First-principles data

Q: What does DFT (LDA) give for a sheet of InGaSeTe in R3m (3 layers)?
A: The cleavage energy is 0.19 J/m2.

Q: What does PBE+D3(BJ) give for a sheet of MoWS₃Se in Cm (1 layer)?
A: The cleavage energy is 0.55 J/m2.

Task: estimate the rev-vdW-DF2 result for a sheet of Bi₃SbTe₆ in Pm (2 layers).
Answer: cleavage energy 0.35 J/m2

Q: What does rev-vdW-DF2 give for a sheet of r-BN in R3m (1 layer)?
A: The cleavage energy is 0.35 J/m2.